| Formula | Symmetry | Theory | Result |
|---|---|---|---|
| La2Rh3In | R-3m | r2SCAN | 5s-projected electron count per In site in the occupied bands 1.0; EF-referenced center of mass of the occupied In 5s partial DOS -6.64 eV; 5p-projected electron count per In site in the occupied bands 2.1; EF-referenced center of mass of the occupied In 5p partial DOS -2.75 eV |
| Ba2CuAuAs2 | P-6m2 | r2SCAN+rVV10 | electronic density of states N(EF) with SO coupling 0.06 per eV per atom |